Task: estimate the HSE06 hybrid DFT result for K4BaZn6P6 (P312).
Answer: theoretical bandgap energy 1.63 eV

Task: estimate the r²SCAN+D3(BJ) result for an isolated sheet of TaTe5 (Cmcm) (1 layer).
Answer: theoretical bandgap energy 0.00 eV

Q: What does r2SCAN meta-GGA give for YNi4CuSn2 (R-3m)?
A: The theoretical bandgap energy is 0.00 eV.

Task: estimate the HSE06 hybrid DFT result for K5AuSb2 (R-3m).
Answer: theoretical bandgap energy 1.58 eV

Task: estimate the HSE06 hybrid DFT result for InAl5As3P3 (P3m1) (-2.25% uniaxial strain along [11-20]).
Answer: theoretical bandgap energy 1.03 eV

Task: estimate the rVV10 result for Li2CdZnAs2 (R3m) (on the lattice of Li2CdZnP2).
Answer: theoretical bandgap energy 0.30 eV

Q: What does HSE06 hybrid DFT give for Ca3Sn2O7 (Cmcm)?
A: The theoretical bandgap energy is 4.23 eV.

Task: estimate the evGW0 result for wurtzite AlN (P63mc) (on the r2SCAN structure).
Answer: theoretical bandgap energy 6.56 eV
Measurements on AlN (P63mc) find a band gap of 6.0 eV (wurtzite, 300 K).